Q: What does r2SCAN meta-GGA give for tetragonal Sr₂Zn₄Ge₃Bi (space group P4̄m2)?
A: The volume of the unit cell (Z = 1) is 220.5 Å³.

Task: estimate the r2SCAN meta-GGA result for hexagonal Al₄SiC₄ (space group P6₃mc).
Answer: volume of the unit cell (Z = 2) 201.1 Å³

Q: What does r2SCAN meta-GGA give for orthorhombic CrB₂O₆ (space group Ibam)?
A: The volume of the unit cell (Z = 4) is 381.2 Å³ and the volume per atom is 10.59 Å³.

Task: estimate the r2SCAN meta-GGA result for β-Sn.
Answer: volume of the unit cell 110.3 Å³ and number of atoms in the cell 4

Task: estimate the DFT (PBEsol) result for tetragonal ordered Si₂.₅Ge₀.₅C₂ (space group I4̄m2).
Answer: volume of the unit cell 238.0 Å³ and number of atoms in the cell 20

Q: What does r2SCAN meta-GGA give for Nb4CrSi3 (space group I4/mcm)?
A: The volume of the unit cell is 489.9 Å³ and the number of formula units Z is 4.

Q: What does r2SCAN meta-GGA give for Al6C3TeS2 (space group C2)?
A: The volume of the unit cell (Z = 2) is 392.7 Å³ and the volume per atom is 16.36 Å³.

Task: estimate the r2SCAN+SOC result for rhombohedral Pb₃Zn₂S₃Se₂ (space group R3̄m).
Answer: volume of the unit cell (hexagonal axes, Z = 3) 693.4 Å³

Task: estimate the DFT (PBE) result for NaGaTe2 (space group I-42d).
Answer: volume of the unit cell 562.9 Å³ and number of atoms in the cell 16

Q: What does r2SCAN+rVV10 give for orthorhombic WOBrF (space group Immm)?
A: The volume of the unit cell is 273.3 Å³ and the number of atoms in the cell is 16.

Q: What does r2SCAN meta-GGA give for Ta2PtAl3 (space group R-3m)?
A: The volume of the unit cell (hexagonal axes) is 277.9 Å³, the number of formula units Z is 3 and the volume per atom is 15.44 Å³.

Task: estimate the PET-OMat-S (machine-learned potential) result for tetragonal In₃LaMg₄ (space group P4/mmm).
Answer: volume of the unit cell 213.8 Å³, number of formula units Z 1 and volume per atom 26.72 Å³

Q: What does DFT-LDA give for cubic Mg₃BeS₄ (space group P4̄3m)?
A: The volume of the unit cell (8 atoms) is 157.1 Å³.

Task: estimate the r2SCAN+rVV10 result for CrTiO5 (space group C2/c).
Answer: volume of the unit cell 360.4 Å³ and number of formula units Z 4

Task: estimate the r2SCAN+rVV10 result for triclinic WCuNO₆ (space group P1).
Answer: volume of the unit cell (Z = 2) 206.6 Å³ and volume per atom 11.48 Å³

Task: estimate the DFT (PBE) result for tetragonal Co₈MoNb₂Ti (space group P4̄m2).
Answer: volume of the unit cell 149.4 Å³ and number of formula units Z 1

Q: What does r2SCAN meta-GGA give for orthorhombic MoMnTi (space group Imma) (remark: doubtful)?
A: The volume of the unit cell is 182.7 Å³, the number of formula units Z is 4 and the volume per atom is 15.23 Å³.

Q: What does r2SCAN+rVV10 give for IrTe3 (space group P21/c)?
A: The volume of the unit cell (Z = 8) is 809.0 Å³ and the volume per atom is 25.28 Å³.

Task: estimate the AM05 result for cubic Ag₃NO₄ (space group P4̄3m).
Answer: volume of the unit cell (8 atoms) 103.8 Å³ and volume per atom 12.97 Å³

Q: What does r2SCAN meta-GGA give for MgTa2Be3 (space group P63/mmc)?
A: The volume of the unit cell (12 atoms) is 157.2 Å³.

Task: estimate the r2SCAN meta-GGA result for trigonal Co₅Cu₂Li₂O₁₀ (space group P3̄m1).
Answer: volume of the unit cell (19 atoms) 171.0 Å³

Task: estimate the PBE+U result for orthorhombic V₂MgCaO₆ (space group Cmcm).
Answer: volume of the unit cell (40 atoms) 434.4 Å³ and volume per atom 10.86 Å³

Q: What does DFT (PBE) give for tetragonal CuYOTe (space group P4/nmm)?
A: The volume of the unit cell is 151.2 Å³ and the number of formula units Z is 2.

Q: What does optB88-vdW give for rhombohedral Pb₃Si (space group R3m)?
A: The volume of the unit cell (hexagonal axes, 12 atoms) is 456.8 Å³.